Calculated properties

[PBEsol+DMFT] FeMn2Ni (space group P2/m, No. 10): Sommerfeld coefficient γ = 44.84 mJ/(mol K²)
[PBEsol+DMFT] WNi4Al3 (space group I4/mmm), -2% uniaxial strain along [001]: Sommerfeld coefficient γ = 10.480 mJ/(mol K²)
[PBEsol+DMFT] RuCo2GeSi2 (space group Amm2), -1% uniaxial strain along [001]: Sommerfeld coefficient γ = 19.632 mJ/(mol K²)
[PBEsol+DMFT] Fe6BSi2 (space group P-62m, No. 189): Sommerfeld coefficient γ = 221.67 mJ/(mol K²)
[PBEsol+DMFT] KCaNb2O6 (space group Cmmm), +1.5% shear strain between [010] and [001]: Sommerfeld coefficient γ = 6.26 mJ/(mol K²)
[PBEsol+DMFT] LaY2TiO (space group P4/mmm, No. 123): Sommerfeld coefficient γ = 17.890 mJ/(mol K²)
[PBEsol+DMFT] D022 NbAl3: Sommerfeld coefficient γ = 1.644 mJ/(mol K²)
[PBEsol+DMFT] Ir4CoAl5(101) (space group P4/mmm, No. 123), film thickness 11.6 Å: Sommerfeld coefficient γ = 10.06 mJ/(mol K²)
[PBEsol+DMFT] TiMo4In (space group F-43m): Sommerfeld coefficient γ = 13.122 mJ/(mol K²)
[PBEsol+DMFT] Ta2NbCo9 (space group R-3m, No. 166): Sommerfeld coefficient γ = 32.53 mJ/(mol K²)
[PBEsol+DMFT] MoTaAlC (space group P6_3mc, No. 186): Sommerfeld coefficient γ = 4.152 mJ/(mol K²)
[PBEsol+DMFT] NiInSn (space group Ima2, No. 46), keeping the AgInSn lattice: Sommerfeld coefficient γ = 6.843 mJ/(mol K²)